First-principles data

Pd4Zn3In [R-3m]
functional: r2SCAN
DOS at EF: 0.39 per eV per atom

As3 Ni4 Y2 Zn1 [P-4m2, No. 115]
functional: r2SCAN
DOS at EF: 0.44 per eV per atom

Ba1 Cu1 Mg1 Se3 [Cmcm, No. 63]
functional: r2SCAN
DOS at EF: 0.66 per eV per atom

Au11 Sn1 Sr1 [C2/m, No. 12]
functional: r2SCAN
DOS at EF: 0.27 per eV per atom

B1 Co1 Fe3 Y1 [P6/mmm, No. 191]
functional: r2SCAN
DOS at EF: 0.42 per eV per atom

Ni6Ga2H [Fm-3m]
functional: r2SCAN
DOS at EF: 0.66 per eV per atom

Ga2 Hf1 Mg1 Rh2 [P-3m1, No. 164]
functional: r2SCAN
DOS at EF: 0.53 per eV per atom

Hg1 S1 Tl2 [R3m, No. 160]
functional: r2SCAN+rVV10
DOS at EF: 0.099 per eV per atom

Ir1 Ni4 Pt4 [I4/mmm, No. 139]
functional: r2SCAN
DOS at EF: 0.90 per eV per atom

Mg2Pt3CuSi4 [P-4m2]
functional: r2SCAN
DOS at EF: 0.41 per eV per atom

Mn2Co2Ni2InGa [P-4m2]
functional: r2SCAN
DOS at EF: 0.29 per eV per atom

Gd1 Pd2 Si2 [I4/mmm, No. 139]
functional: r2SCAN
DOS at EF: 0.43 per eV per atom

Al1 Au8 Cu2 [C2/m, No. 12]
functional: r2SCAN
DOS at EF: 0.27 per eV per atom

As1 Mg2 Pt8 [P4/mmm, No. 123]
functional: r2SCAN
DOS at EF: 0.74 per eV per atom

Al1 C1 Hf1 Ta1 [P-6m2, No. 187]
functional: r2SCAN
DOS at EF: 0.33 per eV per atom

Al1 Cu5 Zn1 [Cmcm, No. 63]
functional: r2SCAN
DOS at EF: 0.28 per eV per atom

Ba1 Rh2 Si2 [I4/mmm, No. 139]
functional: r2SCAN
DOS at EF: 0.23 per eV per atom

Cu4 Ga8 Y1 [I4/mmm, No. 139]
functional: r2SCAN
DOS at EF: 0.29 per eV per atom

La2MgRu2 [C2/c]
functional: r2SCAN
DOS at EF: 0.25 per eV per atom

B6 Hf2 Mo1 [P6/mmm, No. 191]
functional: r2SCAN
DOS at EF: 0.28 per eV per atom

Fe1 Pt9 Zr2 [P4/mmm, No. 123]
functional: r2SCAN
DOS at EF: 0.35 per eV per atom

Cr1 Cu1 K2 Se4 [Fddd, No. 70]
functional: r2SCAN+rVV10
DOS at EF: 0.41 per eV per atom

Ru2 Sc3 Zn1 [P-3m1, No. 164]
functional: r2SCAN
DOS at EF: 0.42 per eV per atom

Mn6 O12 Ta1 [R-3, No. 148]
functional: r2SCAN+U
DOS at EF: 0.19 per eV per atom

Mg1 Sr1 Zn1 [P-62m, No. 189]
functional: r2SCAN
DOS at EF: 0.68 per eV per atom

Nb2Pd9Cu [P4/mmm]
functional: r2SCAN
DOS at EF: 0.30 per eV per atom

Ag2 Sb1 Sc1 [P4/mmm, No. 123]
functional: r2SCAN
DOS at EF: 0.28 per eV per atom

Al2 Fe1 Zn1 [P4/mmm, No. 123]
functional: r2SCAN
DOS at EF: 0.26 per eV per atom

SrY3Al8 [R3m]
functional: r2SCAN
DOS at EF: 0.65 per eV per atom

Hf1 Ir4 Sn6 [I-42m, No. 121]
functional: r2SCAN
DOS at EF: 0.33 per eV per atom

Ir4 Sn1 Y5 [P4/mmm, No. 123]
functional: r2SCAN
DOS at EF: 0.32 per eV per atom

La4GaSbN [Cmcm]
functional: r2SCAN+rVV10
DOS at EF: 0.71 per eV per atom